DFT results

Compound  Symmetry  Case  Method  Remark  Result
Ca<sub>3</sub>SeS<sub>2</sub>  P-3m1  point defect Se<sub>i</sub>, growth conditions giving the lowest defect formation energy  r2SCAN with HSE06 band edges  -  E<sub>form</sub> at the VBM (q = +2) 1.59 eV; E<sub>form</sub> at the VBM (q = +1) 1.88 eV
NiMgO<sub>2</sub>  P4<sub>2</sub>/mmc  -  Boltzmann equation in r2SCAN+U  without scattering by spins  κ<sub>lat</sub> anisotropy ratio (max/min) at 300 K from BTE calculations using r2SCAN with a Hubbard U correction 1.02; κ<sub>lat</sub> along the lowest-conductivity axis (T = 300 K, BTE, r²SCAN+U) 39.12 W/(m·K); orientation-averaged phonon thermal conductivity at T = 300 K from r²SCAN+U Boltzmann transport calculations 39.36 W/(m·K); average lattice thermal conductivity at 300 K for a grain size of 20 nm (r2SCAN+U) 7.2 W/(m·K)